RPBE run on Nb₂AsP (space group Imm2) finished: unit cell volume = 138.1 Å³, number of formula units Z = 2
r2SCAN meta-GGA run on ReMo₅CuCa₁₇O₃₆ (space group P1) finished: unit cell volume (60 atoms) = 826.2 Å³
r2SCAN+rVV10 run on CdTl₃Li₃I₈ (space group R3̄m) finished: unit cell volume (hexagonal axes) = 1584 Å³, number of formula units Z = 3, volume per atom = 35.19 Å³
PET-OMat-S (machine-learned potential) run on Ca4As2HI (space group R-3m) finished: unit cell volume (hexagonal axes, Z = 3) = 645.6 Å³
HSE06 hybrid DFT run on HfAl₂MgN₄ (space group P2/m) finished: unit cell volume = 76.55 Å³, number of atoms in the cell = 8
r2SCAN meta-GGA run on Sn₄ZnPd₃Y₂ (space group P4̄m2) finished: unit cell volume (10 atoms) = 214.8 Å³
r2SCAN meta-GGA run on CuRu2PtZn (space group C2/c) finished: unit cell volume = 271.8 Å³, number of atoms in the cell = 20
PET-OMat-S+D3(BJ) (machine-learned potential) run on Al₂Ga₂BP₅ (space group R3m) finished: unit cell volume (hexagonal axes, Z = 3) = 553.2 Å³
HISS run on CaSr₂S₃ (space group P3̄m1) finished: unit cell volume (6 atoms) = 155.1 Å³, volume per atom = 25.85 Å³
DFT (PBEsol) run on TaYO₄ (space group Cmc2₁) finished: unit cell volume = 313.4 Å³, number of formula units Z = 4, volume per atom = 13.06 Å³
r2SCAN meta-GGA run on BaSrF4 (space group R-3m) finished: unit cell volume (hexagonal axes, 18 atoms) = 323.6 Å³
r2SCAN meta-GGA run on Sc₃AuO₆ (space group P1̄) finished: unit cell volume = 114.6 Å³, number of formula units Z = 1
PET-MAD-S 1.6+D3(BJ) (machine-learned potential) run on Ga₂In₂SSe₃ (space group P3m1) finished: unit cell volume = 207.5 Å³, number of formula units Z = 1, volume per atom = 25.94 Å³
rVV10 run on SnO (space group Pca2₁) finished: unit cell volume = 161.4 Å³, number of atoms in the cell = 8, volume per atom = 20.18 Å³
PET-OMat-S+D3(BJ) (machine-learned potential) run on HgCdTe₂ (space group R3m) finished: unit cell volume (hexagonal axes) = 419.6 Å³, number of formula units Z = 3
r2SCAN meta-GGA run on CaTa2O(P4O13)(P2O7) (space group C2/m) finished: unit cell volume = 1748 Å³, number of atoms in the cell = 120
vdW-DF3-opt1 run on ordered W₀.₂₅Mo₀.₇₅S₂ (space group P6̄m2) finished: unit cell volume = 213.0 Å³, number of atoms in the cell = 12
r2SCAN meta-GGA run on InPtRh₂ (space group I4/mmm) finished: unit cell volume (Z = 2) = 124.0 Å³
r2SCAN meta-GGA run on Pd₃CaSi₂ (space group P6/mmm) finished: unit cell volume = 102.1 Å³, number of formula units Z = 1
DFT (PBEsol) run on Ni₂TiCa (space group P4/mmm) finished: unit cell volume = 63.60 Å³, number of atoms in the cell = 4
HSE06 hybrid DFT run on ScTe (space group P6₃/mmc) finished: unit cell volume = 199.8 Å³, number of formula units Z = 4
r2SCAN meta-GGA run on AlCdAsTe (space group R3m) finished: unit cell volume (hexagonal axes, Z = 3) = 338.8 Å³
MACE-MPA-0 (machine-learned potential) run on FeIrLaB₂ (space group I4̄m2) finished: unit cell volume (Z = 2) = 146.5 Å³
DFT (PBE) run on Al₂Ga₂Sc₃LuO₁₂ (space group R3) finished: unit cell volume (hexagonal axes, 60 atoms) = 640.8 Å³
MACE-MPA-0 (machine-learned potential) run on RbKAuP (space group Ama2) (remark: doubtful: it relaxed to a cell whose proportions differ from the given one's by over 8%) finished: unit cell volume = 495.7 Å³, number of formula units Z = 4, volume per atom = 30.98 Å³
DFT (PBEsol) run on cubic perovskite SrTaO3 (space group Pm-3m) finished: unit cell volume (Z = 1) = 65.13 Å³
DFT (PBE) run on FeTi₃Be₂C (space group Fd3̄m) finished: unit cell volume (Z = 16) = 1313 Å³
r2SCAN meta-GGA run on Hf6Mo3TlIn2 (space group Cmmm) finished: unit cell volume = 480.9 Å³, number of atoms in the cell = 24
r2SCAN meta-GGA run on RhLi₄H₄ (space group I4/m) finished: unit cell volume = 159.1 Å³, number of atoms in the cell = 18
r2SCAN meta-GGA run on Zr₄HfN₅ (space group R3̄m) finished: unit cell volume (hexagonal axes) = 359.7 Å³, number of formula units Z = 3
PET-OMAD-S (machine-learned potential) run on Be₂SbN₃ (space group Cmc2₁) finished: unit cell volume = 232.2 Å³, number of atoms in the cell = 24
r2SCAN meta-GGA run on CrPbF₆ (space group R3̄) finished: unit cell volume (hexagonal axes) = 355.6 Å³, number of formula units Z = 3, volume per atom = 14.82 Å³